| Compound | Symmetry | Case | Method | Remark | Result |
|---|---|---|---|---|---|
| Sr$_4$Zr$_3$TiO$_{12}$ | P$\bar{1}$, No. 2 | vacant oxygen site, Wyckoff position 2i (0.44, 0.49, 0.26), at the chemical potential limit that most favours the defect | r²SCAN with HSE06 band edges | further charges may be stable | formation energy with Fermi level at valence band top (charge +2) -6.88 eV; formation energy with Fermi level at valence band top (charge 0) 1.33 eV |
| CdZn$_2$S$_3$ | Cc, No. 9 | fluorine at the sulfur position, 4a position (0.14, 0.09, 0.39), optimal growth conditions for forming this defect | r²SCAN with HSE06 band edges | - | formation energy with Fermi level at valence band top (charge +1) -0.73 eV; formation energy with Fermi level at valence band top (charge -1) 3.58 eV |
| Mg$_2$Cd$_2$TeSe$_3$ | C2, No. 5 | lithium at the magnesium position, at the chemical potential limit most favorable to the defect | r²SCAN+rVV10 with HSE06 band edges | further charges may be stable | formation energy with Fermi level at valence band top (charge +1) 1.57 eV; formation energy with Fermi level at valence band top (charge 0) 0.86 eV; formation energy with Fermi level at valence band top (charge -1) 1.54 eV |
| BaMo$_3$O$_{10}$ (barium trimolybdate) | P2$_1$/c, No. 14 | manganese at the molybdenum position, 4e site at (0.35, 0.63, 0.41), most favorable growth conditions for the defect | r²SCAN with HSE06 band edges | further charges may be stable | formation energy with Fermi level at valence band top (charge 0) 2.75 eV; formation energy with Fermi level at valence band top (charge -1) 5.43 eV; formation energy with Fermi level at valence band top (charge -2) 8.31 eV |
| Ca$_3$Ga$_2$N$_4$ | C2/c, No. 15 | antisite gallium on the nitrogen sublattice, 8f position, fractional coordinates 0.12, 0.33, 0.02, synthesis conditions most favouring the defect | r²SCAN with HSE06 band edges | further charges may be stable | formation energy with Fermi level at valence band top (charge +2) 2.36 eV; formation energy with Fermi level at valence band top (charge +1) 3.20 eV; formation energy with Fermi level at valence band top (charge 0) 4.45 eV; formation energy with Fermi level at valence band top (charge -1) 6.22 eV |
| Sr$_2$MgH$_6$ | P$\bar{3}$m1, No. 164 | aluminum at the magnesium position, in equilibrium with the competing phases the host would decompose into | r²SCAN with HSE06 band edges | - | formation energy with Fermi level at valence band top (charge +1) -1.88 eV; formation energy with Fermi level at valence band top (charge 0) 1.81 eV; formation energy with Fermi level at valence band top (charge -1) 5.58 eV |
| monoclinic Sr$_2$ScSbO$_6$ | - | thulium at the strontium position, at the chemical potential limit most favorable to the defect | r²SCAN with HSE06 band edges | further charges may be stable | formation energy with Fermi level at valence band top (charge +1) -2.06 eV; formation energy with Fermi level at valence band top (charge -1) 7.06 eV |
| HgBeS$_2$ | I$\bar{4}$2d, No. 122 | vacant mercury site, at the chemical potential limit most favorable to the defect | r²SCAN with HSE06 band edges | further charges may be stable | formation energy with Fermi level at valence band top (charge +4) -0.05 eV; formation energy with Fermi level at valence band top (charge +2) 0.62 eV; formation energy with Fermi level at valence band top (charge 0) 1.94 eV; formation energy with Fermi level at valence band top (charge -2) 3.52 eV |
| Cu$_3$NbSe$_2$S$_2$ | Cmm2, No. 35 | vacant niobium site, at the chemical potential limit most favorable to the defect | r²SCAN with HSE06 band edges | - | formation energy with Fermi level at valence band top (charge -2) 4.78 eV; formation energy with Fermi level at valence band top (charge -3) 7.39 eV; formation energy with Fermi level at valence band top (charge -4) 10.39 eV |
| Mg2NbN3 | C2/c | C on N's site, site 8f at 0.16 0.43 0.07, in the growth that favours it most | r²SCAN with HSE06 band edges | further charges may be stable | formation energy with Fermi level at valence band top (charge 0) 2.30 eV; formation energy with Fermi level at valence band top (charge -1) 2.88 eV |
| rock-salt cadmium sulphide | Fm$\bar{3}$m, No. 225 | phosphorus at the sulfur position, at the chemical potential limit most favorable to the defect | r²SCAN with HSE06 band edges | - | formation energy with Fermi level at valence band top (charge +3) -0.96 eV; formation energy with Fermi level at valence band top (charge 0) 1.32 eV; formation energy with Fermi level at valence band top (charge -1) 2.20 eV |
| GaAl$_2$P$_3$ | Cc, No. 9 | cobalt at the gallium position, at the chemical potential limit most favorable to the defect | r²SCAN with HSE06 band edges | further charges may be stable | formation energy with Fermi level at valence band top (charge +2) 1.78 eV; formation energy with Fermi level at valence band top (charge +1) 1.58 eV; formation energy with Fermi level at valence band top (charge 0) 2.19 eV; formation energy with Fermi level at valence band top (charge -1) 2.73 eV; formation energy with Fermi level at valence band top (charge -2) 5.15 eV |
| NaCdAs | Pnma | interstitial H, in the growth that favours it most | r²SCAN with HSE06 band edges | - | formation energy with Fermi level at valence band top (charge +1) 0.86 eV; formation energy with Fermi level at valence band top (charge 0) 1.09 eV |
| C10H6N2O4 | P-1 | O vacancy, site 2i at 0.29 0.43 0.92, in equilibrium with the phases into which the crystal would decompose | r²SCAN+rVV10 with HSE06 band edges | Its formation energy is below zero at every Fermi level, so either the crystal takes up this defect in bulk, or a competing phase that would limit it isn't listed | formation energy with Fermi level at valence band top (charge +1) -0.91 eV; formation energy with Fermi level at valence band top (charge 0) -0.45 eV |
| Mg$_4$SnSe$_6$ | Cc, No. 9 | vanadium at the tin position, at the chemical potential limit most favorable to the defect | r²SCAN+rVV10 with HSE06 band edges | - | formation energy with Fermi level at valence band top (charge +1) -0.75 eV; formation energy with Fermi level at valence band top (charge 0) 0.48 eV; formation energy with Fermi level at valence band top (charge -1) 2.33 eV |
| Sm$_3$Au$_3$Bi$_4$ | I$\bar{4}$3d, No. 220 | vacant samarium site, at the chemical potential limit most favorable to the defect | r²SCAN+rVV10 with HSE06 band edges | - | formation energy with Fermi level at valence band top (charge +3) 2.27 eV; formation energy with Fermi level at valence band top (charge 0) 2.07 eV; formation energy with Fermi level at valence band top (charge -1) 2.21 eV; formation energy with Fermi level at valence band top (charge -3) 2.83 eV |
| orthorhombic copper zinc silicon sulfide | - | antisite copper on the zinc sublattice, at the chemical potential limit most favorable to the defect | r²SCAN with HSE06 band edges | - | formation energy with Fermi level at valence band top (charge 0) 0.74 eV; formation energy with Fermi level at valence band top (charge -1) 0.88 eV |
| Cs$_2$GeCl$_6$ (cesium hexachlorogermanate) | Fm$\bar{3}$m, No. 225 | arsenic at the germanium position, at the chemical potential limit most favorable to the defect | r²SCAN+rVV10 with HSE06 band edges | - | formation energy with Fermi level at valence band top (charge +1) -0.53 eV; formation energy with Fermi level at valence band top (charge 0) 0.73 eV; formation energy with Fermi level at valence band top (charge -1) 2.96 eV |
| M-terbium tantalate | - | interstitial hydrogen, at the chemical potential limit most favorable to the defect | r²SCAN with HSE06 band edges | - | formation energy with Fermi level at valence band top (charge +1) -1.99 eV; formation energy with Fermi level at valence band top (charge -1) 6.07 eV |
| Cd2Sn2SbP3 | C2 | Cd vacancy, in the growth that favours it most | r²SCAN+rVV10 with HSE06 band edges | further charges may be stable | formation energy with Fermi level at valence band top (charge +2) 2.07 eV; formation energy with Fermi level at valence band top (charge +1) 1.80 eV; formation energy with Fermi level at valence band top (charge 0) 1.74 eV; formation energy with Fermi level at valence band top (charge -1) 2.59 eV; formation energy with Fermi level at valence band top (charge -2) 2.89 eV |
| ordered ZnSe$_{0.25}$S$_{0.75}$ | R3m, No. 160 | fluorine at the sulfur position, 3a position (0, 0, 0.56), optimal growth conditions for forming this defect | r²SCAN with HSE06 band edges | - | formation energy with Fermi level at valence band top (charge +1) -0.19 eV; formation energy with Fermi level at valence band top (charge -1) 3.81 eV |
| Cu$_2$CdGeTe$_2$S$_2$ | C2, No. 5 | antimony at the germanium position, at the chemical potential limit most favorable to the defect | r²SCAN with HSE06 band edges | - | formation energy with Fermi level at valence band top (charge +1) 0.66 eV; formation energy with Fermi level at valence band top (charge 0) 1.24 eV; formation energy with Fermi level at valence band top (charge -1) 2.14 eV |
| CuNbO$_3$ | C2/m, No. 12 | terbium at the copper position, 4g position, fractional coordinates 0, 0.15, 0, growth environment where the defect forms most readily | r²SCAN with HSE06 band edges | further charges may be stable | formation energy with Fermi level at valence band top (charge +2) -0.71 eV |
| C$_4$H$_7$ClN$_2$Na$_2$O$_4$S | Imma, No. 74 | vacant nitrogen site, in equilibrium with the competing phases the host would decompose into | r²SCAN+rVV10 with HSE06 band edges | - | formation energy with Fermi level at valence band top (charge +1) 1.84 eV; formation energy with Fermi level at valence band top (charge 0) 3.05 eV; formation energy with Fermi level at valence band top (charge -1) 5.82 eV |